DFT results

Calculations on AlGaInP3 in P3m1, trigonal with DFT (PBEsol) (remark: doubtful) yield a mean electronic dielectric constant ε∞ of 10.02, an average κL at 300 K of 32.24 W m-1 K-1, a κph(300 K) perpendicular to the c axis of 36.95 W m-1 K-1, a lattice contribution to the c-axis thermal conductivity at 300 K of 22.80 W m-1 K-1, an average lattice thermal conductivity of the isotopically pure crystal at 300 K of 32.78 W m-1 K-1 and a n∞ (orientational average) of 3.166. Calculations on BrClK2O6 in R3m, rhombohedral with DFT (PBEsol) yield a mean electronic dielectric constant ε∞ of 2.707, a n∞ (orientational average) of 1.645 and an extraordinary minus ordinary refractive index of -0.139.